With r2SCAN+U+rVV10, we obtain for CrI4K2 in I4/mmm, #139 a magnetisation of 0.17 T and a spin polarisation at Fermi level of 100 %. Calculations on CEu2Fe2Ge2 in C2/m, #12 with DFT (r2SCAN) yield a magnetisation of 1.26 T and a spin polarisation at Fermi level of 56 %. With r2SCAN+rVV10, we obtain for Cl7Cs3Nb in P4/mbm, #127 a magnetisation of 0.032 T. With r2SCAN+rVV10, we obtain for C18H26N4NiO4 in P-1, #2 a magnetisation of 0.051 T. Calculations on CeYBiO2 in I4mm with DFT (r2SCAN) yield a magnetisation of 0.085 T and a spin polarisation at Fermi level of 69 %. With DFT (r2SCAN), we obtain for GaAm3O6 in Cmc21 a magnetisation of 1.44 T. With r2SCAN+U, we obtain for Cs4Pb3PuBr12 in C2/m a magnetisation of 0.085 T and a spin polarisation at Fermi level of 63 %. With DFT (r2SCAN), we obtain for Ba2PdCrO6 in P-3m1 a magnetisation of 0.16 T. Calculations on Br9Cs3Pu2Sr in P-3m1, #164 with r2SCAN+rVV10 yield a magnetisation of 0.23 T and a spin polarisation at Fermi level of 91 %. Calculations on F6MnNi2 in P-31m, #162 with r2SCAN+U yield a magnetisation of 0.11 T. Calculations on Nb2TaTi8 in C2/m, #12 with DFT (r2SCAN) yield a magnetisation of 0.15 T and a spin polarisation at Fermi level of 10 %. With r2SCAN+rVV10, we obtain for AcK2PuS4 in P2/m, #10 a magnetisation of 0.25 T.